Simulation summary

[r²SCAN+rVV10] Tl3Si26 (P3m1, no. 156): density ρ = 3.62 g cm⁻³, ΔE vs. competing phases = 41 meV per atom, energy of cohesion = 4.52 eV/atom, electronic DOS g(EF) = 0.05 per eV per atom
[r²SCAN] Co2NiSe4 (Fd-3m, no. 227): density ρ = 6.91 g cm⁻³, ΔE vs. competing phases = -2 meV per atom, energy of cohesion = 3.81 eV/atom, electronic DOS g(EF) = 0.37 per eV per atom
[HSE06+D3] CTe2 (Pa-3): density ρ = 3.724 g cm⁻³, average nearest-neighbor distance = 1.896 Å, average distance from the Te site to its first coordination shell = 1.896 Å
[r²SCAN+rVV10] Mg2CdZn2Te5 (C2): density ρ = 4.92 g cm⁻³, ΔE vs. competing phases = 12 meV per atom, energy of cohesion = 2.80 eV/atom
[r²SCAN+U] β-CuB4O7: density ρ = 4.07 g cm⁻³, ΔE vs. competing phases = 22 meV per atom
[r²SCAN] MgSc4C2Se (P-6m2, no. 187): density ρ = 3.52 g cm⁻³
[r²SCAN+rVV10] NaBH4 (P42/nmc, no. 137): density ρ = 1.20 g cm⁻³, ΔE vs. competing phases = -85 meV per atom, energy of cohesion = 3.19 eV/atom; vs experiment: NaBH4 (cubic, Fm-3m): density = 1.074 g/cm³ (293 K)
[r²SCAN] In5Pd2Sc4 (Pbam, no. 55): density ρ = 6.93 g cm⁻³, ΔE vs. competing phases = 16 meV per atom, energy of cohesion = 3.98 eV/atom, electronic DOS g(EF) = 0.59 per eV per atom
[GGA-PBEsol] Li2BaGeS4 (I-4, no. 82): density ρ = 2.904 g cm⁻³, average nearest-neighbor distance = 2.403 Å; vs experiment: Li2BaGeS4 (tetragonal, I-42m): density = 3.303 g/cm³ (X-ray density)
[r²SCAN+rVV10] LaGeP2 (P1, no. 1): density ρ = 5.08 g cm⁻³, ΔE vs. competing phases = 58 meV per atom, energy of cohesion = 4.75 eV/atom
[r²SCAN] PbPd2Ac (Pmma, no. 51): density ρ = 10.96 g cm⁻³, ΔE vs. competing phases = -56 meV per atom, energy of cohesion = 4.40 eV/atom, electronic DOS g(EF) = 0.39 per eV per atom
[r²SCAN+rVV10] non-crystalline Si0.53Li0.29Al0.18O1.475 (remark: a learned potential made the glass): density ρ = 2.454 g cm⁻³, tensile modulus = 78.036 GPa, avg. CN of cations = 4.000, average nearest-neighbor bond length = 1.759 Å, energy of formation from the elements = -2.923 eV/atom
[r²SCAN] CuPd3Ni4 (P4mm, no. 99): density ρ = 10.31 g cm⁻³, ΔE vs. competing phases = 49 meV per atom, energy of cohesion = 4.34 eV/atom, electronic DOS g(EF) = 0.87 per eV per atom
[r²SCAN+rVV10] non-crystalline HfZrOx (Hf:Zr = 93:7) (remark: a learned potential made the glass): density ρ = 9.26 g cm⁻³
[r²SCAN+rVV10] Sc4Sb2S9 (C2/m, no. 12): density ρ = 3.43 g cm⁻³, energy of cohesion = 4.89 eV/atom
[r²SCAN] AlBe2Ir (Fm-3m, no. 225): density ρ = 8.99 g cm⁻³, ΔE vs. competing phases = 306 meV per atom, energy of cohesion = 5.01 eV/atom, electronic DOS g(EF) = 0.33 per eV per atom